First-principles data

YSc3O6 (R3) by SevenNet-0+D3(BJ) (machine-learned potential) -> cell volume (hexagonal axes) 381.4 Å³, number of formula units Z 3
Ca3La3As2PS3 (Cm) by DFT (PBEsol) -> unit cell volume 613.5 Å³, number of formula units Z 2
GeSi11 (Pmm2) by DFT-LDA -> cell volume (12 atoms) 239.9 Å³
Ba2NbSnO6 (Pmm2) by MACE-MPA-0 (machine-learned potential) (remark: doubtful) -> volume of the conventional unit cell (10 atoms) 147.8 Å³, volume per atom 14.78 Å³
V4RhPt (F-43m) by TM -> cell volume 320.1 Å³, number of formula units Z 4, volume per atom 13.34 Å³
La2PdIrO6 (C2/c) by r2SCAN meta-GGA -> cell volume (40 atoms) 540.0 Å³
CaSnO3 (R3m) by r2SCAN meta-GGA -> conventional cell volume (hexagonal axes, Z = 3) 197.2 Å³
HCdOF (P63mc) by DFT-LDA (remark: doubtful: it relaxed to a cell whose proportions differ from the given one's by over 8%) -> unit cell volume 88.40 Å³, number of formula units Z 2
FrBa2F5 (I4/mmm) by MS0 -> cell volume (16 atoms) 365.3 Å³, volume per atom 22.83 Å³
ScInGaCoO6 (R3) by r2SCAN+rVV10 -> unit cell volume (hexagonal axes) 313.9 Å³, number of formula units Z 3
C3H3N3S3 (P-1) by rVV10 -> unit cell volume (Z = 4) 641.1 Å³, volume per atom 13.36 Å³
ordered Ta0.4Nb0.6P (P-6m2) by DFT (PBEsol) -> volume of the unit cell 155.5 Å³, number of atoms in the cell 10
Sc3AlIn2N6 (C2/m) by CHGNet 0.3.0+D3(BJ) (machine-learned potential) -> unit cell volume (24 atoms) 267.5 Å³
Fe4O5 (Cmcm) by B3LYP -> unit cell volume (36 atoms) 365.0 Å³
TmFe2Al (P63/mmc) by r2SCAN meta-GGA -> cell volume V 382.1 Å³, number of formula units Z 6, volume per atom 15.92 Å³
Fe3CoSi2 (P-3m1) by r2SCAN meta-GGA -> cell volume 63.42 Å³, number of formula units Z 1